Computed values

According to r2SCAN with HSE06 band edges, a vacancy on the O sublattice in BaSr3Ti4O12 (P4/mmm) (Wyckoff site 2h, x = 0.5, y = 0.5, z = 0.25, growth conditions giving the lowest defect formation energy) (remark: further charges may be stable; By its imaginary polar vibration the perfect crystal would distort at 0 K, and these numbers are for the undistorted form) has a defect formation energy ΔH_D,q (q = +2, E_F = E_V) of -6.59 eV, a defect formation energy ΔH_D,q (q = +1, E_F = E_V) of -3.31 eV and a defect formation energy ΔH_D,q (q = 0, E_F = E_V) of -0.02 eV.

At the r2SCAN with HSE06 band edges level, a P self-interstitial in chalcopyrite MgSiP2 (at the allowed chemical potentials that minimize its formation energy) shows a defect formation energy ΔH_D,q (q = +3, E_F = E_V) of 1.27 eV, a defect formation energy ΔH_D,q (q = +2, E_F = E_V) of 1.68 eV, a defect formation energy ΔH_D,q (q = +1, E_F = E_V) of 1.54 eV, a defect formation energy ΔH_D,q (q = 0, E_F = E_V) of 2.56 eV and a defect formation energy ΔH_D,q (q = -1, E_F = E_V) of 3.87 eV.

At the r2SCAN+rVV10 with HSE06 band edges level, Li on Hg's site in Ag2HgSnSe4 (Pmn21) (in the growth that favours it most) (remark: further charges may be stable) shows a defect formation energy ΔH_D,q (q = +1, E_F = E_V) of 1.03 eV and a defect formation energy ΔH_D,q (q = -1, E_F = E_V) of 0.52 eV.

At the r2SCAN+rVV10 with HSE06 band edges level, a vacancy on the Pb sublattice in β-PbO (Pbcm) (at the allowed chemical potentials that minimize its formation energy) shows a defect formation energy ΔH_D,q (q = -2, E_F = E_V) of 4.55 eV.

At the r2SCAN with HSE06 band edges level, Mg replacing La in LaSiBO5 stillwellite (P3_1) (at the allowed chemical potentials that minimize its formation energy) (remark: further charges may be stable) shows a defect formation energy ΔH_D,q (q = 0, E_F = E_V) of 2.83 eV and a defect formation energy ΔH_D,q (q = -1, E_F = E_V) of 4.48 eV.

At the r2SCAN with HSE06 band edges level, Fe on Ba's site in Ba2NH (R-3m) (in the growth that favours it most) (remark: further charges may be stable) shows a defect formation energy ΔH_D,q (q = +1, E_F = E_V) of 0.07 eV.

According to r2SCAN with HSE06 band edges, O replacing Sb in CaAgSb (Pnma) (at the allowed chemical potentials that minimize its formation energy) has a defect formation energy ΔH_D,q (q = +1, E_F = E_V) of 3.14 eV, a defect formation energy ΔH_D,q (q = 0, E_F = E_V) of 2.94 eV and a defect formation energy ΔH_D,q (q = -1, E_F = E_V) of 2.95 eV.

At the r2SCAN with HSE06 band edges level, Al on Ge's site in Al2GeO4F2 (Pnma) (in the growth that favours it most) (remark: further charges may be stable) shows a defect formation energy ΔH_D,q (q = -1, E_F = E_V) of 3.14 eV.

At the r2SCAN+rVV10 with HSE06 band edges level, Si replacing P in ordered InAs0.25P0.75 (P-43m) (at the allowed chemical potentials that minimize its formation energy) shows a defect formation energy ΔH_D,q (q = +1, E_F = E_V) of 1.78 eV, a defect formation energy ΔH_D,q (q = 0, E_F = E_V) of 1.44 eV and a defect formation energy ΔH_D,q (q = -1, E_F = E_V) of 1.55 eV.

At the r2SCAN+rVV10 with HSE06 band edges level, a vacancy on the Rb sublattice in RbI3 (Pnma) (atomic chemical potentials pinned by the products of host decomposition) shows a defect formation energy ΔH_D,q (q = +1, E_F = E_V) of 0.82 eV, a defect formation energy ΔH_D,q (q = 0, E_F = E_V) of 0.97 eV and a defect formation energy ΔH_D,q (q = -1, E_F = E_V) of 1.75 eV.

According to r2SCAN with HSE06 band edges, Cr replacing Ga in GaAs (at the allowed chemical potentials that minimize its formation energy) has a defect formation energy ΔH_D,q (q = +1, E_F = E_V) of 1.12 eV, a defect formation energy ΔH_D,q (q = 0, E_F = E_V) of 1.31 eV, a defect formation energy ΔH_D,q (q = -1, E_F = E_V) of 2.14 eV and a defect formation energy ΔH_D,q (q = -2, E_F = E_V) of 3.66 eV.

At the r2SCAN with HSE06 band edges level, In replacing Sn in HfSnSi2O7 (C2) (at the allowed chemical potentials that minimize its formation energy) shows a defect formation energy ΔH_D,q (q = +1, E_F = E_V) of -1.72 eV, a defect formation energy ΔH_D,q (q = 0, E_F = E_V) of 0.69 eV and a defect formation energy ΔH_D,q (q = -1, E_F = E_V) of 2.89 eV.

According to r2SCAN+rVV10 with HSE06 band edges, a Li-on-Ba antisite in LiBaAs (P-6m2) (at the allowed chemical potentials that minimize its formation energy) has a defect formation energy ΔH_D,q (q = +3, E_F = E_V) of 2.35 eV, a defect formation energy ΔH_D,q (q = 0, E_F = E_V) of 2.20 eV and a defect formation energy ΔH_D,q (q = -1, E_F = E_V) of 2.21 eV.

According to r2SCAN with HSE06 band edges, interstitial H in BaSi7N10 (Pc) (in the growth that favours it most) has a defect formation energy ΔH_D,q (q = +1, E_F = E_V) of -1.49 eV and a defect formation energy ΔH_D,q (q = -1, E_F = E_V) of 4.68 eV.

At the r2SCAN with HSE06 band edges level, Ti replacing Si in tetragonal SiS2 (at the allowed chemical potentials that minimize its formation energy) shows a defect formation energy ΔH_D,q (q = +2, E_F = E_V) of 1.56 eV, a defect formation energy ΔH_D,q (q = +1, E_F = E_V) of 0.95 eV, a defect formation energy ΔH_D,q (q = 0, E_F = E_V) of 1.01 eV, a defect formation energy ΔH_D,q (q = -1, E_F = E_V) of 3.85 eV and a defect formation energy ΔH_D,q (q = -2, E_F = E_V) of 8.13 eV.

At the r2SCAN+rVV10 with HSE06 band edges level, P replacing S in tungstenite (WS2) (P6_3/mmc) (at the allowed chemical potentials that minimize its formation energy) shows a defect formation energy ΔH_D,q (q = 0, E_F = E_V) of 1.26 eV and a defect formation energy ΔH_D,q (q = -1, E_F = E_V) of 1.36 eV.